Computed values

Ga3Co4Mn in Pmmm (+1.6% biaxial strain in the (100) plane) was studied in DFT-PBEsol (remark: doubtful), where its strain energy equals 3.505 meV per atom.
PtCo8 in I4/mmm (+1% uniaxial strain along [110], other dimensions held) was studied in MEAM (force field), where its strain energy equals 1.029 meV per atom and its σ_uniaxial (tensile > 0) equals 2.786 GPa.
Within DFT-PBEsol, Au3Co in R-3m is found to have a B0 of 177 GPa.
Within DFT (LDA), a two-dimensional (2D) nanosheet of TaO2I in Cmcm (2 layers) is found to have an electron effective mass of 0.29 m_0.
Holes in STAS (TaAl3Sr3Si2O14) was studied in r²SCAN with spin–orbit coupling, where its thermopower at 300 K for a doping level of 1e+18 cm⁻³ equals 746 μV K⁻¹, its thermopower at 300 K for a doping level of 1e+19 cm⁻³ equals 548 μV K⁻¹, its thermopower at 300 K for a doping level of 1e+20 cm⁻³ equals 349 μV K⁻¹ and its thermopower at 300 K for a doping level of 1e+21 cm⁻³ equals 147 μV K⁻¹.
Within DFT-r2SCAN, argentous oxide in Fd-3m is found to have a crystallographic density Dx of 3.63 g cm⁻³, an energy above the convex hull of competing phases of 229 meV per atom and a cohesive energy (E_coh) of 2.78 eV atom⁻¹. Measurements on Ag2O (Pn-3m) find a density of 7.1 g/cm³ (293 to 298 K). Measurements on Ag2O (cubic, Pn-3m) find a cohesive energy of 2.9219 eV per atom (0 K).
Within DFT-r2SCAN, LaCu12Be in Fm-3c is found to have a DOS(EF) of 0.36 per eV per atom.
Cu3Au-type InZr3 was studied in DFT-r2SCAN, where its Tc using a Morel–Anderson pseudopotential μ* of 0.10 equals 0.95 K and its Tc using a Morel–Anderson pseudopotential μ* of 0.16 equals 0.17 K.
Within DFT-r2SCAN, Pd2RhMgB in P4/mmm is found to have an interband ε2 at 3 eV of 8.7 and an interband ε2 at 5 eV of 4.2.
A film with its surfaces parallel to the (001) planes of InAgSr3 (about 11 Å thick ({110} on the underlying tetragonal axes)) was studied in DFT-r2SCAN (remark: doubtful), where its D(E) averaged from about 0.2 eV below to about 0.2 eV above EF equals 0.893 states/eV per atom.
Within DFT-HSE06, Sr3Al2P4 in C2/c is found to have a theoretical VBM–CBM gap of 2.0 eV.
Within PBEsol+D3(BJ), ordered K0.5Na0.5SrCl3 in R3 (+1.5% uniaxial strain along [11-20]) (remark: doubtful) is found to have a harmonic mean of the directional hole effective masses of 1.696 m_0.
Within PET-OMAD-S+D3(BJ) (machine-learned potential), chalcopyrite silver gallium telluride is found to have a lowest optical phonon frequency at Γ (imaginary shown as negative) of 27.57 cm^-1.
A N-on-Se substitution in MgCu2SiTeSe3 in Cm (site 2a at 0.89 0 0.74, in the growth that favours it most) was studied in r²SCAN with HSE06 band edges (remark: further charges may be stable), where its formation energy in the 0 charge state with the Fermi level at the valence band maximum equals 2.67 eV and its formation energy in the -1 charge state with the Fermi level at the valence band maximum equals 3.19 eV.
Within r²SCAN+U, NiHg2Cs3F9 in P-3m1 is found to have an energy above the hull (EAH) of 5 meV per atom, a crystallographic density Dx of 6.53 g cm⁻³ and a formation energy per atom including spin-orbit coupling of -2.343 eV atom⁻¹.
CrMgF5 in C2/c (spins 90° spiral) was studied in DFT-HSE06, where its maximum site-projected spin moment equals 2.849 μ_B and its magnetic energy difference ΔE vs. the FM-start calculation equals 0.954 meV per Cr atom.
C14H20MnN2O14 in P-1 was studied in r²SCAN+U+rVV10, where its theoretical VBM–CBM gap equals 1.3 eV.
Within r²SCAN+rVV10, Na2YNpTe4 in P2/m is found to have an electron occupation of the 4d subshell per yttrium atom of 1.8, an electron occupation of the 6d subshell per neptunium atom of 2.0, an electron occupation of the 5f subshell per neptunium atom of 4.2, a mean energy of the filled neptunium 5f states measured from the valence band edge of -0.54 eV, an electron occupation of the 5s subshell per tellurium atom of 1.7 and a mean energy of the filled tellurium 5s states measured from the valence band edge of -10.65 eV.
Within DFT-r2SCAN, ZrNiH3 in Cmcm is found to have a distance between the nearest nickel and hydrogen atoms of 1.63 Å and a distance between the nearest zirconium and hydrogen atoms of 2.11 Å.
Within DFT-r2SCAN, Co2V4N in Fd-3m is found to have a V 3d projected DOS at the Fermi level (states/eV per V atom) of 0.82, a Co 3d projected DOS at the Fermi level (states/eV per Co atom) of 0.68 and a N 2p projected DOS at the Fermi level (states/eV per N atom) of 0.033.
Within DFT-r2SCAN, ZnNb in P4/mmm is found to have a ħω_p (intraband, unscreened) of 5.82 eV, a lowest principal unscreened plasma frequency of 3.53 eV, an energy of the lowest plasmon mode of 5.44 eV, an αs (opaque sample) of 41 %, a visible transmittance T_vis at a film thickness of 10 nm of 22 % and a spectral width of the indefinite-permittivity range of 0.00 eV.
Within r²SCAN shifted to the HSE06 gap, ZnAg3F7 in Cm is found to have a refractive index at 589 nm in a direction 47° from the a axis of 0.00, a n(589 nm) at 23° from c of 2.12 and a n (E ∥ b, λ = 589 nm) of 2.41.
Within DFT-r2SCAN, AlAgTi in Cmcm is found to have an interband ε2 at 3 eV of 14 and an interband ε2 at 5 eV of 9.7.
PdY2S in Cmcm was studied in DFT-r2SCAN, where its sulfur electric field gradient (Vzz) equals 0.99 ×10²¹ V/m², its electric field gradient asymmetry η at the sulfur nucleus equals 0.66, its magnitude of the S quadrupole coupling constant equals 1.66 MHz and its highest zero-field quadrupole resonance frequency of the S nuclei equals 0.888 MHz.
Pu3PaNa3Te8 in R-3m was studied in DFT-HSE06, where its theoretical minimum direct band gap equals 1.93 eV.
Within r²SCAN with spin–orbit coupling, electrons as charge carriers in TaInBaO5 in C2/c is found to have a thermopower at 600 K for a doping level of 1e+18 cm⁻³ of -493 μV K⁻¹, a thermopower at 600 K for a doping level of 1e+19 cm⁻³ of -298 μV K⁻¹ and a thermopower at 600 K for a doping level of 1e+20 cm⁻³ of -125 μV K⁻¹.
Within DFT-r2SCAN, ZnBa2O2F2 in I4/mmm is found to have a V/N of 16 Å³/atom.
Within HSEsol, dilithium tetraborate in I41cd is found to have a high-frequency dielectric constant of 2.47.
Within r²SCAN+rVV10, amorphous Zr0.55Y0.45O1.78 (remark: a learned potential made the glass) is found to have a mass density ρm of 5.35 g cm⁻³.
BiAgMg2 in P4/mmm was studied in DFT-r2SCAN, where its CIELAB lightness equals 83, its colour parameter a* equals 2, its CIE b* equals 1 and its CIELAB chroma equals 3.
IrSiS in P21/c (at 300 K) was studied in DFT-r2SCAN, where its frequency at 50% cumulative lattice thermal conductivity for 100 nm grains equals 89 cm^-1 and its frequency at 90% cumulative lattice thermal conductivity for 100 nm grains equals 143 cm^-1.
Within DFT-r2SCAN, the (001) surface of Zn2AuCa5 in I4/mcm (half a layer of Au termination above 2 Ca) is found to have a mean in-plane tensile surface stress of -1.3 N/m.